Simulation summary

GGA-PBE run on rhombohedral LaBiRu2O6 (space group R3) finished: unit cell volume (hexagonal axes) = 378.1 Å³, number of atoms in the cell = 30, volume per atom = 12.60 Å³
vdW-DF-cx run on tetragonal RhSn2 (space group I4/mcm) finished: unit cell volume = 239.1 Å³, number of atoms in the cell = 12
r²SCAN run on tetragonal BaSrZrSnO6 (space group I-4) finished: unit cell volume (20 atoms) = 281.9 Å³, volume per atom = 14.09 Å³
r²SCAN run on triclinic Ba12CuRu3O28 (space group P1) finished: unit cell volume (Z = 1) = 695.2 Å³, volume per atom = 15.80 Å³
r²SCAN run on cubic LiIn (space group Pm-3m) finished: unit cell volume (2 atoms) = 38.14 Å³
LDA run on cubic Na2Zn3Te4 (space group P-43m) finished: unit cell volume (Z = 1) = 255.6 Å³
r²SCAN+rVV10 run on Sn2Sb2Se5 (space group P-3m1) finished: unit cell volume = 243.1 Å³, number of formula units Z = 1
SevenNet-l3i5 (machine-learned potential) run on trigonal Hf4Ga2GeC (space group P-3m1) finished: unit cell volume (Z = 1) = 144.3 Å³, volume per atom = 18.03 Å³